According to r2SCAN, IrInO4 (space group P21/c, no. 14) has a formation enthalpy of -1.22 eV per atom.
According to LAK, Al2TiSi2 (space group P-3m1, no. 164) has a formation enthalpy of -0.04 eV per atom.
According to HSE06+D3, AgBaLiSiTe4 (space group I-4, no. 82) has a formation enthalpy of -0.83 eV per atom.
At the r²SCAN+rVV10 level, HgK2Cs2Sb2 (space group R-3m, no. 166) shows a formation enthalpy of -0.55 eV per atom.
According to r²SCANh, rhombohedral TiF3 (space group R-3c, no. 167) has a formation enthalpy of -3.77 eV per atom. In experiments on it, the formation enthalpy is -1435.5 kJ/mol (298.15 K).
At the SG4 level, Mo3PtB4 (space group Pmmm) shows a formation enthalpy of -0.43 eV per atom.
At the r2SCAN level, HoAu (space group Pm-3m) shows a formation enthalpy of -0.96 eV per atom.
According to r2SCAN, Sn2RhSr2 (space group C2/m, no. 12) has a formation enthalpy of -0.70 eV per atom.
According to HSEsol, Zn4TeSe3 (space group R3m, no. 160) has a formation enthalpy of -0.77 eV per atom.
At the r2SCAN level, YScNi (space group P21/m) shows a formation enthalpy of -0.28 eV per atom.
According to r2SCAN, Ca3Sr3Ba2 (space group R32, no. 155) has a formation enthalpy of 0.05 eV per atom.
According to MS-PBEl, Pd2Zr3Hf (space group P4mm, no. 99) (remark: doubtful: it includes the strain energy of another functional's geometry) has a formation enthalpy of -0.53 eV per atom.
At the SevenNet-l3i5 (machine-learned potential) level, PbSnBa2O6 (space group P4/mmm, no. 123) (2/2 superlattice) shows a formation enthalpy of -1.93 eV per atom.
At the PBEsol level, BaGeF (space group R-3m, no. 166) shows a formation enthalpy of -2.16 eV per atom.
At the r2SCAN level, TaBa2O3N (space group Cmcm, no. 63) shows a formation enthalpy of -2.75 eV per atom.
At the r2SCAN level, Lu3Al5O12 (space group Ia-3d) shows a formation enthalpy of -3.56 eV per atom.